r²SCAN run on GdY2Sc2ZrO8(O2)2 (space group Cm) (remark: the magnetic order is undecided) finished: magnetic moment = 8.00 μB per formula unit
r²SCAN+U run on LiCrO2 (lithium chromium oxide) (space group P3m1) finished: magnetic moment = 0.00 μB/formula unit
r²SCAN run on LiMnF5 (space group C2/c) (remark: another spin order may be lower) finished: total spin moment per formula unit = 3.00 μB
r²SCAN run on Li2NiCr3O8 (space group R-3m) finished: total spin moment = 7.99 μB/formula unit
GGA-PBEsol run on ScZrVMn (space group Pmmm) (remark: not the ground state) finished: total spin moment = 4.09 μB per formula unit
r²SCAN+rVV10 run on CsSnIO6 (space group P312) finished: total magnetic moment = 0.00 μB/formula unit
r²SCAN run on RbLiO (space group P4/nmm) finished: magnetic moment = 0.00 μB/formula unit
r²SCAN run on Rh3Cu (space group I4/mmm) finished: net magnetic moment = 0.00 μB per formula unit
r²SCAN+U+rVV10 run on CsRb2Cu2Cl6 (space group C2/m) finished: total spin moment = 1.00 μB per formula unit
HSE06 run on CrF2 (chromium(II) fluoride) (space group P2_1/c) (remark: other calculations of this phase find no net moment) finished: total spin moment = 4.00 μB per formula unit
GGA-PBEsol run on V3Sn5Ge (space group C2) (remark: another spin order may be lower) finished: magnetic moment per formula unit = 1.06 μB
HSE06+D3 run on SnSiO3 (space group R-3) finished: net magnetic moment = 0.00 μB per formula unit
r²SCAN run on Ag2MnSiO5 (space group P4/nmm) (remark: another spin order may be lower) finished: magnetic moment = 3.00 μB per formula unit
r²SCAN+rVV10 run on PoTe (space group Fm-3m) finished: total magnetic moment per formula unit = 0.00 μB
r²SCAN+rVV10 run on NaSH (sodium hydrosulfide) (space group Cmc2_1) finished: total spin moment = 0.00 μB/formula unit
r²SCAN run on MgCl2·H2O (space group P2_1) finished: total spin moment = 0.00 μB/formula unit
r²SCAN+rVV10 run on BaAuSF (space group Cmme) finished: magnetic moment = 0.00 μB/formula unit
r²SCAN+rVV10 run on Ge2As2Te5 (space group P-3m1) finished: magnetic moment per formula unit = 0.00 μB
r²SCAN run on UCo2Ge2 (space group I4/mmm) finished: total magnetic moment = 0.29 μB/formula unit
r²SCAN+rVV10 run on La2ReO5(CN) (space group Pm) finished: magnetic moment = 0.00 μB/formula unit
r²SCAN run on HfPd (space group Cmcm) finished: total magnetic moment per formula unit = 0.00 μB
GGA-PBEsol run on MgAs2O6 (space group P-31m) finished: net magnetic moment per formula unit = 0.00 μB
LDA run on TiVCo2Sb2 (space group P-4m2) (remark: another spin order may be lower) finished: magnetic moment = 0.97 μB/formula unit
r²SCAN+rVV10 run on PtSiS (space group Pca2_1) finished: net moment = 0.00 μB per formula unit
r²SCAN run on Ba4MgZn (space group P4/mmm) finished: net magnetic moment = 0.02 μB/formula unit
r²SCAN+D3 run on H4P2O3Cl2 (space group P1) finished: net magnetic moment per formula unit = 0.00 μB
r²SCANh run on Mg2ZnN2 (space group P3m1) finished: net magnetic moment = 0.00 μB per formula unit
r²SCAN run on Lu2PdZn (space group Fm-3m) finished: net moment per formula unit = 0.00 μB
PBE+U run on Ca3CoCrO6 (space group R-3c) (remark: another spin order may be lower) finished: magnetic moment = 1.00 μB/formula unit
GGA-PBEsol run on FeCoO2 (space group P4/mmm) (remark: not the ground state) finished: net magnetic moment = 6.93 μB per formula unit
r²SCAN+U run on Zn3Mn2Ta6O20 (space group P1) finished: magnetic moment = 0.00 μB/formula unit
HSE06 run on RbMnCl4 (space group R-3) finished: magnetic moment = 4.00 μB/formula unit